Compound & Symmetry & Method & Reflectance (450 nm) [%] & Reflectance (550 nm) [%] & Reflectance (633 nm) [%] & Reflectance (650 nm) [%] \\
\hline
Ca$_{2}$Pd$_{4}$Ge$_{3}$ & Cmce, #64 & r²SCAN & 44 & 56 & 62 & 62 \\
BaPd$_{4}$F$_{12}$ & Im-3m, #229 & r²SCAN & 42 & 46 & 36 & 35 \\